Simulation summary

Compound & Space group & Functional & Result \\
\hline
hexagonal Gd₃Pt₅ & P6̄2m & DFT (r2SCAN) & average QTAIM charge of Gd 1.70 e; average QTAIM charge of Pt -1.02 e \\
tetragonal Ni₉AlAs₂ & P4/mmm & DFT (r2SCAN) & average QTAIM charge of Ni -0.19 e; average QTAIM charge of Al 2.02 e; average QTAIM charge of As -0.14 e \\
KCaZnBr5 & C2/c & r2SCAN+rVV10 & average QTAIM charge of K 0.87 e; average QTAIM charge of Ca 1.57 e; average QTAIM charge of Zn 1.04 e; average QTAIM charge of Br -0.70 e \\
monoclinic SrCa₃Pd & Pm & DFT (r2SCAN) & average QTAIM charge of Sr 1.01 e; average QTAIM charge of Ca 0.63 e; average QTAIM charge of Pd -2.65 e \\
trigonal NaCuNpBr₆ & P3̄1c & r2SCAN+U+rVV10 & average QTAIM charge of Na 0.88 e; average QTAIM charge of Cu 0.61 e; average QTAIM charge of Np 2.15 e; average QTAIM charge of Br -0.60 e \\
Rh5Ir3 & Pmm2 & DFT (r2SCAN) & average QTAIM charge of Rh 0.04 e; average QTAIM charge of Ir -0.06 e \\
orthorhombic Cs₂BeTiTe₄ & Fddd & r2SCAN+rVV10 & average QTAIM charge of Cs 0.79 e; average QTAIM charge of Be 1.53 e; average QTAIM charge of Ti 1.47 e; average QTAIM charge of Te -1.15 e \\
tetragonal La₈Si₅As & I4̄ & DFT (r2SCAN) & average QTAIM charge of La 1.39 e; average QTAIM charge of Si -1.87 e; average QTAIM charge of As -1.74 e \\